DFT results

[r2SCAN+rVV10] monoclinic Cu2GdPtZn2 (Cm): net moment m per formula unit = 0.00 μB